Computed values

1. orthorhombic Zr-Ag-In compound Zr2AgIn5 in Pbam: r²SCAN mean Bader charge on zirconium atoms 1.18 e, mean Bader charge on silver atoms -0.57 e, mean Bader charge on indium atoms -0.36 e
2. Sr3CrN4 in Pmn21: r²SCAN mean Bader charge on strontium atoms 1.47 e, mean Bader charge on chromium atoms 1.81 e, mean Bader charge on nitrogen atoms -1.55 e
3. monoclinic yttrium silver tin selenide YAg2Sn3Se6 in C2/m: r2SCAN+rVV10 mean Bader charge on silver atoms 0.39 e, mean Bader charge on yttrium atoms 1.93 e, mean Bader charge on tin atoms 0.99 e, mean Bader charge on selenium atoms -0.95 e
4. rhombohedral Mg-Zr-Pd compound Mg2Zr2Pd3 in R3m: r²SCAN mean Bader charge on magnesium atoms 1.51 e, mean Bader charge on zirconium atoms 1.56 e, mean Bader charge on palladium atoms -2.05 e
5. tetragonal strontium palladium arsenide Sr2Pd5As2 in P4/mmm: r²SCAN mean Bader charge on strontium atoms 1.40 e, mean Bader charge on palladium atoms -0.46 e, mean Bader charge on arsenic atoms -0.26 e
6. orthorhombic Mg-Pd-Au compound Mg3Pd2Au3 in Pmmm: r²SCAN mean Bader charge on magnesium atoms 1.60 e, mean Bader charge on palladium atoms -0.89 e, mean Bader charge on gold atoms -1.01 e
7. tetragonal Sr-Mg-In compound Sr5Mg4In4 in I4/m: r²SCAN mean Bader charge on strontium atoms 1.19 e, mean Bader charge on magnesium atoms 1.06 e, mean Bader charge on indium atoms -2.52 e
8. cubic lanthanum magnesium nitride La6Mg2N in Fm-3m: r²SCAN mean Bader charge on lanthanum atoms 0.59 e, mean Bader charge on magnesium atoms -0.75 e, mean Bader charge on nitrogen atoms -1.85 e